Simulation summary

We ran TM on BaLaNO (space group R3m) and found that its CBM effective mass is 0.68 m0.
We ran r2SCAN on Ti₂RuNiBi₂ (space group I-42d) and found that its CBM effective mass is 0.93 m0.
When Na₃AcBi₂Se₆ (space group C2/m) is calculated with r²SCAN+rVV10, the CBM effective mass is 0.68 m0.
When BaAl₂Ge₂O₈ (space group P-3) is calculated with SCAN, the CBM effective mass is 0.45 m0.
We ran LDA on CsClF₂ (space group R-3m) and found that its CBM effective mass is 1.47 m0.
When lead metastannate (space group P4mm) is calculated with LDA, the CBM effective mass is 0.27 m0.
When Sr(OH)I·4H₂O (space group P-1) is calculated with r²SCAN+rVV10, the CBM effective mass is 0.42 m0.
We ran PBEsol on Zn₆S₂Te₃Se (space group P1) (at 2 GPa) and found that its CBM effective mass is 0.12 m0.
We ran r²SCAN+U on Mg₁₄AlCrO₁₆ (space group Pmmm) and found that its CBM effective mass is 0.67 m0.
We ran r²SCAN+rVV10 on Na₄Ac₃SbS₈ (space group R-3m) and found that its CBM effective mass is 0.46 m0.
When YAuO₂ (space group R-3m) is calculated with SCAN+rVV10, the CBM effective mass is 0.37 m0.
When CsKCaH₄ (space group I4mm) is calculated with r2SCAN, the CBM effective mass is 0.85 m0.
We ran r2SCAN on Ag₂InAsS₄ (space group Ama2) and found that its CBM effective mass is 0.75 m0.
When a two-dimensional crystal of tin disulfide (in-plane εxx = εyy = +2.4%) is calculated with r2SCAN, the CBM effective mass is 0.40 m0.
When Cd₆Se₂TeS₃ (space group P1) is calculated with LDA, the CBM effective mass is 0.06 m0.
When Cs₂KCrBr₆ (space group Fm-3m) is calculated with r²SCAN+U+rVV10, the CBM effective mass is 5.50 m0.